crystal	symmetry	case	functional	result
ZnAu₂GeTe₄	I4̄2m, #121	-	HSE06	calculated E_g^SOC 0.00 eV
Ba₂SrCaAu	P4/mmm, #123	-	r2SCAN	calculated E_g^SOC 0.00 eV
Ta₂Fe₂₁B₆	Fm3̄m, #225	-	r2SCAN	calculated E_g^SOC 0.00 eV
Y₈Si₃PTe₃	R3̄m, #166	-	r2SCAN+rVV10	calculated E_g^SOC 0.00 eV
SrAg2GeTe4	I222	-	HSE06	calculated E_g^SOC 0.00 eV
PtAuIn₂	P3̄m1, #164	-	r2SCAN	calculated E_g^SOC 0.00 eV
ordered Sn₂Se₀.₅S₂.₅	C2/m, #12	-	HSE06	calculated E_g^SOC 0.00 eV
Ga₀.₇₅In₀.₂₅TaO₄	P2/c, #13	random-alloy phase	HSE06	calculated E_g^SOC 5.22 eV; calculated smallest direct band-gap energy E_g,dir 5.47 eV; calculated band gap bowing parameter 0.15 eV
Zr₂PtZn₁₆	R3m, #160	-	r2SCAN	calculated E_g^SOC 0.00 eV
HfTiAs	P4/nmm, #129	-	r2SCAN	calculated E_g^SOC 0.00 eV
SrF₂	Fm3̄m, #225	-	r2SCAN+rVV10	calculated energy gap including spin-orbit interaction 7.49 eV
Ba₃Ge₂Bi₂	Immm, #71	-	r2SCAN+rVV10	calculated E_g^SOC 0.00 eV
Ba₂CuSn₃	Fmmm, #69	-	r2SCAN	calculated E_g^SOC 0.00 eV